First-principles data

| compound | symmetry | case | functional | remark | result |
|---|---|---|---|---|---|
| film of YGe(111) [Cmcm] on TaB(111) [Cmcm] | - | - | r2SCAN+rVV10 | - | work of separation 2.91 J/m²; shortest distance across 2.13 Å; contact potential -0.66 eV |
| Pt$_8$Ni$_2$Fe | #12 | - | r2SCAN meta-GGA | - | mean Bader basin volume (Fe) 9.4 Å³; mean Bader basin volume (Ni) 10.1 Å³; mean Bader basin volume (Pt) 16.0 Å³ |
| zircon-type TbAsO$_4$ | - | holes | HSE06 hybrid DFT | - | highest power factor over relaxation time (300 K) 33 ×10¹⁰ W/(m K² s); highest power factor over relaxation time (600 K) 58 ×10¹⁰ W/(m K² s); highest power factor over relaxation time (900 K) 66 ×10¹⁰ W/(m K² s) |
| PaIn$_3$Sr$_2$Se$_6$ | #12 | - | r2SCAN+rVV10 | - | mean Bader charge (Sr) 1.50 e; mean Bader charge (In) 0.63 e; mean Bader charge (Pa) 2.11 e; mean Bader charge (Se) -1.17 e |
| ordered Ba$_{0.5}$Sr$_{0.25}$Ca$_{0.25}$Te | #10 | at 300 K | r2SCAN+rVV10 | - | frequency below which heat is carried (50%) 43 cm-1; frequency below which heat is carried (90%) 85 cm-1 |
| amorphous Si61Al39 oxynitride with 17% N | - | - | r2SCAN+rVV10 | a learned potential made the glass | mean Born charge (Al) 2.72 e; mean Born charge (N) -2.05 e; mean Born charge (O) -1.76 e; mean Born charge (Si) 3.17 e |
| K$_2$SnCl$_4$·H$_2$O | #62 | - | r2SCAN meta-GGA | - | mean longitudinal polar phonon 24 meV |
| pyrite-type CdO$_2$ | - | - | r2SCAN meta-GGA | - | highest zone-centre vibration of the computed cell 873.0 cm⁻¹ |
| InAu$_2$Ca$_8$ | #12 | - | r2SCAN meta-GGA | - | states at Fermi level with spin-orbit coupling 0.59 per eV per atom |
| Ca$_3$ZnSe$_4$O$_{12}$ | #88 | - | HSE06 hybrid DFT | - | calculated band gap 5.8 eV |
| TaInBa$_2$S$_6$ | #14 | - | r2SCAN+rVV10 | - | bulk modulus 74 GPa |
| NaCrF6 | Fm-3m | - | r2SCAN meta-GGA | - | density 2.418 g/cm³; mean distance to the nearest neighbour 1.834 Å; lattice constant a 8.037 Å; mean distance from the Cr site to its 6 nearest neighbours 1.776 Å |
| NZP-type RbZr$_2$P$_3$O$_{12}$ | - | substitutional nitrogen impurity at the oxygen site (NO), site 36f at 0.05 0.21 0.2 | r2SCAN with HSE06 band edges | - | zero phonon line (electron capture at charge 0) 3.72 eV; relaxation energy (electron capture at charge 0) 1.57 eV; mean phonon energy (electron capture at charge 0) 79 meV; lower bound on the Huang Rhys factor (electron capture at charge 0) 19.9; emission peak if radiative (electron capture at charge 0) 2.14 eV |
| NbTaSn$_2$O$_7$ | #8 | +1% uniaxial strain along [001] | DFT (PBEsol) | - | lowest optical phonon at the zone centre (negative if imaginary) 50.78 cm⁻¹; mean electronic relative permittivity 6.559; long-wavelength refractive index (mean over directions) 2.561 |
| Ag$_5$PO$_4$F$_2$ | #38 | - | r2SCAN+SOC | The undoped crystal's own electrons and holes change the coefficient by 10 μV/K or more up to 10¹⁸ per cm³ at 300 K, up to 10¹⁹ at 600 K and up to 10²⁰ at 900 K, and the second set's often at heavier doping and lower temperature too. Those values, of which some even have their sign reversed, hang on the gap, and on giving electrons and holes the same relaxation time. r2SCAN usually makes a gap too narrow. HSE06 gives these bands a gap of 1.47 eV | undoped Seebeck coefficient with scattering by density of states (300 K) -602 μV/K; undoped Seebeck coefficient with scattering by density of states (600 K) -317 μV/K; undoped Seebeck coefficient with scattering by density of states (900 K) -230 μV/K |
| L12 Rh$_3$Ta | - | - | vdW-DF2 | - | formation energy -0.6 eV per atom |
| Ru$_{0.75}$Ta$_{2.25}$N$_5$ | #63 | random alloy | r2SCAN meta-GGA | - | mixing energy 94.2 meV/atom; interaction parameter 1.340 eV per shared site; net spin moment 0.06 μB/atom; density 9.13 g/cm³; volume above Vegard's law 0.4 % |
| AlSc$_3$O | #47 | on the lattice of Sc3InO | r2SCAN-L | - | density of states within about 0.2 eV of the Fermi level 0.574 states/eV per atom |
| Ca$_3$Sc$_2$Se$_6$O$_{18}$ | #167 | at 600 K | r2SCAN meta-GGA | - | frequency below which heat is carried in 100 nm grains (50%) 46 cm-1; frequency below which heat is carried in 100 nm grains (90%) 133 cm-1 |
| 3R beta-CuCNS | - | -1.6% uniaxial strain along [11-20] | r2SCAN meta-GGA | doubtful | mean electron effective mass 1.60 electron masses |
| La2Pd2AsPO2 | P4mm | - | r2SCAN meta-GGA | - | elastic constant (C11) 180 GPa; elastic constant (C12) 57.9 GPa; elastic constant (C13) 70.6 GPa; elastic constant (C33) 107 GPa; elastic constant (C44) 38.2 GPa; elastic constant (C66) 51.1 GPa |
| GaZnMg$_4$ | #166 | - | r2SCAN meta-GGA | - | quadrupole coupling size (Ga) 7.40 MHz; highest NQR line (Ga) 3.70 MHz |
| C$_4$H$_6$N$_2$O | #43 | - | r2SCAN+rVV10 shifted to the HSE06 gap | - | refractive index at 589 nm (along a) 1.69; refractive index at 589 nm (along b) 1.82; refractive index at 589 nm (along c) 1.62 |
| SnAgNa$_2$Cl$_6$ | #146 | - | r2SCAN+rVV10 | - | permittivity at 633 nm (ε1) 1.1; permittivity at 633 nm (ε2) 1.9 |